1. Ge1 Si9 Sn2 [No. 156]: SevenNet-l3i5 (machine-learned potential) unit cell volume 276.2 Å³, number of atoms in the cell 12
2. Zn3HfTi2N6 (zinc hafnium titanium nitride) [No. 12]: HSE06 unit cell volume (Z = 2) 245.9 Å³
3. Ag2 Cs1 Pa1 S2 Te2 [No. 12]: r²SCAN unit cell volume 503.4 Å³, number of atoms in the cell 16
4. RbSn2Br5 (rubidium tin bromide) [No. 140]: r2SCAN+rVV10 unit cell volume 1020 Å³, number of formula units Z 4
5. CsCl-type LiAg: PBE unit cell volume 31.54 Å³, number of formula units Z 1
6. CaTiO3 (calcium titanium oxide) [No. 148]: PBEsol unit cell volume (hexagonal axes, 30 atoms) 358.0 Å³
7. Na2SnO3 (sodium tin oxide) [No. 15]: PBEsol unit cell volume 353.6 Å³, number of formula units Z 4
8. Ti6MoWC2N2 [C2]: r²SCAN unit cell volume 306.4 Å³, number of atoms in the cell 24, volume per atom 12.77 Å³